First-principles data

At the rev-vdW-DF2 level, La2GeBr2 (R-3m) shows a cell volume (hexagonal axes, 15 atoms) of 498.0 Å³. At the PBEsol+D3(BJ) level, B8 AlAs shows a cell volume (Z = 2) of 69.72 Å³. At the DFT (r2SCAN) level, V3PtN (C2/m) shows a volume of the conventional unit cell (20 atoms) of 237.6 Å³. At the DFT-PBEsol level, Sr2Ca2Sn3GeN4 (No. 6) shows a conventional cell volume of 225.7 Å³ and a number of formula units Z of 1. According to DFT (r2SCAN), SrMg2Si2O7 (No. 44) has a volume of the conventional unit cell (Z = 2) of 261.6 Å³. At the DFT (r2SCAN) level, Tl2PaNpO6 (No. 139) shows a volume of the unit cell (20 atoms) of 329.4 Å³. At the vdW-DF2 level, YCuZn (No. 12) shows a unit cell volume (12 atoms) of 248.9 Å³ and a volume per atom of 20.75 Å³. At the DFT (r2SCAN) level, CaCuCl4 (No. 140) shows a volume of the unit cell of 548.6 Å³ and a number of atoms in the cell of 24. At the DFT (r2SCAN) level, Mn2NbSb (No. 139) shows a unit cell volume (Z = 2) of 137.8 Å³ and a volume per atom of 17.22 Å³. At the DFT-PBEsol level, B2 MgAg (No. 221) shows a cell volume V (2 atoms) of 35.36 Å³ and a volume per atom of 17.68 Å³. According to DFT-PBEsol, AgGeP (No. 160) has a unit cell volume (hexagonal axes) of 194.7 Å³ and a number of atoms in the cell of 9. According to GFN1-xTB (tight binding), InAl2As3 (No. 44) has a cell volume V (Z = 2) of 273.8 Å³.